compound	space group	system	theory	remark	result
substitutional Al on the Si site at the Ti₅Si₃(0001)/Si(111) interface	-	0.49×10¹⁴ cm⁻²	r2SCAN	another sort of site lies lower; the contact is strongly strained; an idealized interface; this method failed its lab check	segregation energy (from the interior of Si) -1.11 eV; segregation energy (from the interior of Ti5Si3) -1.23 eV
α-silver(II) fluoride(010) surface	Pbca, #61	top layer F, then Ag	r2SCAN	-	tensile surface stress averaged over directions -0.7 N/m